Calculated properties

[r²SCAN+U] MgMn2(PO4)2F2 (P-1): distance to the next valence band of its spin = 0.06 eV
[r²SCAN+rVV10] RbK2PuI6 (No. 146): distance to the next valence band of its spin = 0.19 eV, distance to the valence top of the other spin = 1.05 eV